{"compound": "chalcopyrite-type ZnGeP2", "method": "RPBE", "remark": "the highest polar mode's", "TO phonon at Γ [cm⁻¹]": 364}
{"compound": "rock salt PbSe", "space_group": "Fm-3m", "method": "AM05", "TO phonon at Γ [cm⁻¹]": 42.6, "expt.": "zone-centre TO phonon 44 cm⁻¹ (300 K)"}